At the r2SCAN level, CaIrSi3 [I4mm] shows a mean atomic volume of 17 A^3/atom.